DFT results

According to r2SCAN meta-GGA, Sr₆Pb₂O (space group Fm3̄m) has a unit cell volume (36 atoms) of 1189 Å³ and a volume per atom of 33.04 Å³.